First-principles data

Crystal & Space group & Functional & Reflection dip wavelength λ_dip [nm] & dip reflectivity R_dip [%] \\
\hline
CaMg2Ge & P4/nmm & DFT-r2SCAN & 680 & 41 \\
TiCu4Al & Cmmm & DFT-r2SCAN & 440 & 49 \\
Ba2RhPdGa6 & R-3m & DFT-r2SCAN & 670 & 52 \\
Sc2TaFe & P4mm & DFT-r2SCAN & 550 & 47 \\
ZrTa2Te6 & C2/m & r2SCAN+rVV10 & 500 & 27 \\
Ba3Cu2Zn2Sb4 & P-3m1 & r2SCAN+rVV10 & 460 & 39 \\
Mg3Ag4Ge & I4/mmm & DFT-r2SCAN & 580 & 65 \\
Sc3Zn9Ga2 & Immm & DFT-r2SCAN & 450 & 49 \\
MgAu2Ga2 & P63/mmc & DFT-r2SCAN & 460 & 64 \\
BaRuRhGe2 & I-4m2 & DFT-r2SCAN & 460 & 40 \\
indium bismuthide (InBi) & P4/nmm & r2SCAN+rVV10 & 410 & 54 \\
Y2NiIrSi4 & Amm2 & DFT-r2SCAN & 650 & 46 \\
Ba2MgAu6Si & R-3m & DFT-r2SCAN & 530 & 49 \\
ZrRhCuSn & F-43m & DFT-r2SCAN & 410 & 42 \\
TiNbWIr & F-43m & DFT-r2SCAN & 490 & 60 \\
CoGe & P6/mmm & DFT-r2SCAN & 480 & 37 \\